Task: estimate the r2SCAN+rVV10 shifted to the HSE06 gap result for FrTiTe2 (C2/c).
Answer: calculated offset of the absorption onset above the band gap 0.41 eV, photon energy hν at the 10 per micron onset of direct absorption 2.85 eV, optical absorption coefficient for vertical transitions at a wavelength of 589 nm 0.31 per μm and maximum theoretical PV efficiency for a 0.5-micrometer-thick absorber (direct absorption only) 14.2 %

Q: What does r2SCAN give for CaAl12O19 (P63/mmc)?
A: The calculated density is 3.80 g/cm³.
As measured, CaAl12O19 (P63/mmc) has a density of 3.69 g/cm³ (hibonite).

Q: What does AK13 give for AsOF (P21) (-0.5% biaxial strain in the (010) plane)?
A: The electron band mass is 1.44 mₑ.

Task: estimate the r2SCAN with HSE06 band edges result for Ni on amorphous Al2O3 (remark: a learned potential made the glass; doubtful).
Answer: p-SBH 3.826 eV

Q: What does HSE06 give for the Co-Pt-Pd-Ni compound Co5PtPdNi3 (Amm2) (remark: doubtful: it includes the strain energy of another functional's geometry)?
A: The E_form is -0.20 eV/atom.

Task: estimate the r2SCAN result for gallium aluminum arsenide (GaAl5As6) (C222).
Answer: frequency of the lowest Γ-point optical mode (negative values denote imaginary frequencies) 89.59 cm⁻¹, average κL at room temperature 47.38 W m-1 K-1 and Tr(κL)/3 at room temperature with zero isotopic mass variance 47.91 W m-1 K-1

Q: What does r2SCAN give for strontium platinum phosphide (SrPt2P) (P6_222)?
A: The plasma energy is 2.58 eV, the root-mean-square Fermi velocity is 3.46 ×10⁵ m/s, the ρλ is 27.8 ×10⁻¹⁶ Ω m², the minimum plasma frequency is 2.46 eV, the ħω_p (max) is 2.79 eV and the ρ0λ along the best axis is 25.6 ×10⁻¹⁶ Ω m².

Task: estimate the r2SCAN result for palladium copper boride (Pd12CuB4) (Im-3).
Answer: plasma energy 3.61 eV, root-mean-square Fermi velocity 4.06 ×10⁵ m/s and ρλ 17.0 ×10⁻¹⁶ Ω m²